DFT results

Within r2SCAN+rVV10, tetragonal ZrSe2 (space group I4/m) (remark: elastically unstable) is found to have a density ρ of 4.57 g/cm^3. When ZrSe2 (P-3m1) is measured, the density is 5.47 g/cm³.